First-principles data

Co5Ge (space group P-3m1) was studied in DFT-PBEsol, where its unit cell volume (6 atoms) equals 65.14 Å³.
rock-salt KCl (space group Fm-3m) was studied in PET-OMat-S (machine-learned potential), where its conventional cell volume equals 260.4 Å³, its number of formula units Z equals 4 and its volume per atom equals 32.55 Å³.